DFT results

Task: estimate the r²SCAN+rVV10 with HSE06 band edges result for K3Sb(10-11) with a LaCuOSe(102) overlayer.
Answer: valence-band edge of the film above that of the substrate -0.75 eV and conduction-band edge of the film above that of the substrate 1.01 eV

Q: What does DFT-PBEsol give for In5AlP4Bi2 (P3m1) (on the lattice of In5AlP4Sb2)?
A: The computed VBM–CBM gap is 0.00 eV.

Task: estimate the DFT (r2SCAN) result for monoclinic bismuth metaphosphate (P21/c, #14).
Answer: second-order elastic constant C11 129 GPa, second-order elastic constant C12 24.2 GPa, second-order elastic constant C13 34.3 GPa, second-order elastic constant C22 130 GPa, second-order elastic constant C23 29.4 GPa and second-order elastic constant C33 130 GPa

Task: estimate the DFT (r2SCAN) result for hexagonal Ga2CoHf6 (P-62m, #189).
Answer: DOS within ~0.2 eV of EF 1.004 states/eV per atom

Task: estimate the DFT (r2SCAN) result for La2ZnTi2O8 (P-4m2).
Answer: high-frequency dielectric constant 4.80, ε_ion 19.2, refractive index 2.19, double refraction 0.038, reflectance in the transparent region below the gap 0.139 and electronic polarisability 23.1 Å³ per formula unit

Task: estimate the HISS result for orthorhombic V3C2N (Immm, #71) ((001) in-plane biaxial strain of +1%).
Answer: volume per atom 8.6 Å^3/atom

Q: What does r²SCAN+rVV10 with HSE06 band edges give for hexagonal BN(0001) with a BaZrN2(001) overlayer?
A: The valence-band edge of the film above that of the substrate is 3.73 eV and the conduction-band edge of the film above that of the substrate is 0.19 eV.

Task: estimate the r²SCAN+rVV10 shifted to the HSE06 gap result for orthorhombic CaNaRbCl4 (Imma, #74).
Answer: n∞ 1.56, high-frequency dielectric constant 2.44, real part of the complex refractive index at 589 nm 1.58, optical birefringence (λ → ∞) 0.018, Δn(589 nm) 0.020 and Abbe coefficient 47